Calculated properties

Crystal & Space group & System & Theory & Remark & Result \\
\hline
MgTi2O2(PO4)2 & P21/c & Al on Ti's site, in the growth that favours it most & r2SCAN with HSE06 band edges & - & formation energy at the VBM for charge state +2 0.87 eV; formation energy at the VBM for charge state -1 3.48 eV \\
2H-WSe2 & P6_3/mmc & W-on-Se antisite defect (W_Se), defect formation energy minimized over growth conditions & r2SCAN+rVV10 with HSE06 band edges & further charges may be stable & formation energy at the VBM for charge state +1 4.51 eV; formation energy at the VBM for charge state 0 5.21 eV; formation energy at the VBM for charge state -1 6.28 eV; formation energy at the VBM for charge state -2 8.47 eV \\
Ba3InSe4Br & I4/mcm & K dopant on a Ba site (K_Ba), lattice site 8h, frac. coords 0.15 0.65 0, in the growth limit where the defect forms most readily & r2SCAN+rVV10 with HSE06 band edges & further charges may be stable & formation energy at the VBM for charge state +1 0.08 eV; formation energy at the VBM for charge state 0 0.59 eV; formation energy at the VBM for charge state -1 1.24 eV \\
I-Cu2WS4 & - & H interstitial (H_i), defect formation energy minimized over growth conditions & r2SCAN+rVV10 with HSE06 band edges & - & formation energy at the VBM for charge state +1 0.60 eV; formation energy at the VBM for charge state 0 1.87 eV; formation energy at the VBM for charge state -1 3.92 eV \\
mullite-type Bi2Al4O9 & - & Mg dopant on an Al site (Mg_Al), Wyckoff position 4e (0, 0, 0.26), at the chemical potential limit most favorable to the defect & r2SCAN with HSE06 band edges & further charges may be stable & formation energy at the VBM for charge state 0 1.37 eV; formation energy at the VBM for charge state -1 2.53 eV \\
GaVO4 & Cmcm & V vacancy, in the growth that favours it most & r2SCAN with HSE06 band edges & further charges may be stable & formation energy at the VBM for charge state -3 16.17 eV \\
Cu2CdSiSe2S2 & C2 & Cu vacancy, in the growth that favours it most & r2SCAN with HSE06 band edges & - & formation energy at the VBM for charge state 0 1.04 eV; formation energy at the VBM for charge state -1 1.14 eV \\
gahnite (ZnAl2O4) & - & Mg dopant on an Al site (Mg_Al), defect formation energy minimized over growth conditions & r2SCAN with HSE06 band edges & further charges may be stable & formation energy at the VBM for charge state +1 2.47 eV; formation energy at the VBM for charge state 0 1.79 eV; formation energy at the VBM for charge state -1 2.86 eV \\
tetragonal SrHfO3 & I4/mcm & Sr interstitial (Sr_i), defect formation energy minimized over growth conditions & r2SCAN with HSE06 band edges & The perfect crystal gains by a distortion that a defect or a carrier set off in another calculation, so it is probably unstable at 0 K, and these numbers are for the undistorted form & formation energy at the VBM for charge state +2 -2.69 eV \\
BaAg2PdF6 & C2/m & F vacancy, site 4e at 0.25 0.25 0, in the growth that favours it most & r2SCAN with HSE06 band edges & further charges may be stable & formation energy at the VBM for charge state +1 -0.46 eV \\
Ba4B2ON4 & Cmce & N-on-O antisite defect (N_O), defect formation energy minimized over growth conditions & r2SCAN with HSE06 band edges & further charges may be stable & formation energy at the VBM for charge state +1 0.59 eV; formation energy at the VBM for charge state 0 1.31 eV; formation energy at the VBM for charge state -1 3.10 eV \\
Na2Cu2ZrS4 & C2/m & N dopant on a S site (N_S), 4i, frac. coords. 0.49 0 0.25, growth conditions minimizing the defect's E_form & r2SCAN with HSE06 band edges & further charges may be stable & formation energy at the VBM for charge state -1 2.31 eV \\
CsHoCdTe3 & Cmcm & Ho vacancy, in the growth that favours it most & r2SCAN+rVV10 with HSE06 band edges & further charges may be stable & formation energy at the VBM for charge state +1 1.38 eV; formation energy at the VBM for charge state -1 2.39 eV; formation energy at the VBM for charge state -2 3.07 eV; formation energy at the VBM for charge state -3 4.20 eV \\
YSeF & P2_1/m & Zr dopant on an Y site (Zr_Y), Wyckoff position 2e (0.54, 0.25, 0.37), at the chemical potential limit most favorable to the defect & r2SCAN with HSE06 band edges & - & formation energy at the VBM for charge state +1 -1.42 eV; formation energy at the VBM for charge state 0 0.68 eV; formation energy at the VBM for charge state -1 3.38 eV; formation energy at the VBM for charge state -2 6.47 eV; formation energy at the VBM for charge state -3 10.22 eV \\
CaMgGe & Pnma & interstitial Mg, in the growth that favours it most & r2SCAN with HSE06 band edges & further charges may be stable & formation energy at the VBM for charge state +2 2.64 eV; formation energy at the VBM for charge state +1 2.88 eV; formation energy at the VBM for charge state 0 3.16 eV \\
NaGaO2 & Pna21 & Mn on Ga's site, in the growth that favours it most & r2SCAN with HSE06 band edges & - & formation energy at the VBM for charge state +2 -2.44 eV; formation energy at the VBM for charge state -1 4.95 eV \\
orthorhombic SrSnO3 & Pnma & vacant O site (Va_O), growth environment most conducive to this defect, lattice site 4c (0.49, 0.25, 0.57) & r2SCAN with HSE06 band edges & further charges may be stable & formation energy at the VBM for charge state +2 -3.71 eV; formation energy at the VBM for charge state +1 -1.20 eV; formation energy at the VBM for charge state 0 1.51 eV \\
ordered BaSe0.25S0.75 & Cmmm & Se interstitial (Se_i), defect formation energy minimized over growth conditions & r2SCAN+rVV10 with HSE06 band edges & - & formation energy at the VBM for charge state +2 0.29 eV; formation energy at the VBM for charge state 0 1.66 eV; formation energy at the VBM for charge state -1 4.60 eV \\
ordered Mg0.75Zn0.25Se & P-43m & Se-on-Zn antisite defect (Se_Zn), defect formation energy minimized over growth conditions & r2SCAN+rVV10 with HSE06 band edges & - & formation energy at the VBM for charge state +2 0.43 eV; formation energy at the VBM for charge state +1 0.82 eV; formation energy at the VBM for charge state 0 1.69 eV; formation energy at the VBM for charge state -1 3.90 eV; formation energy at the VBM for charge state -2 6.20 eV; formation energy at the VBM for charge state -3 9.85 eV \\
cubic dysprosium sesquioxide & - & boron substitutional on dysprosium, 8a site (0, 0, 0), most favorable growth conditions for the defect & r2SCAN with HSE06 band edges & - & formation energy at the VBM for charge state -2 13.77 eV \\
AgPO3 & P21/c & interstitial Li, in the growth that favours it most & r2SCAN with HSE06 band edges & further charges may be stable & formation energy at the VBM for charge state +1 -0.66 eV; formation energy at the VBM for charge state 0 2.48 eV \\
beta-TaON & P21/c & C on O's site, in the growth that favours it most & r2SCAN with HSE06 band edges & further charges may be stable & formation energy at the VBM for charge state +4 -2.29 eV; formation energy at the VBM for charge state +3 -0.80 eV; formation energy at the VBM for charge state +1 2.42 eV; formation energy at the VBM for charge state 0 4.25 eV; formation energy at the VBM for charge state -1 6.26 eV \\
Ba2Sc2(B2O5)(BO3)2 & C2/c & Ba vacancy, in the growth that favours it most & r2SCAN with HSE06 band edges & further charges may be stable & formation energy at the VBM for charge state -1 4.76 eV; formation energy at the VBM for charge state -2 6.37 eV \\
chalcopyrite AgAlSe2 & - & Sr dopant on an Ag site (Sr_Ag), defect formation energy minimized over growth conditions & r2SCAN with HSE06 band edges & further charges may be stable & formation energy at the VBM for charge state +1 0.25 eV; formation energy at the VBM for charge state 0 2.52 eV \\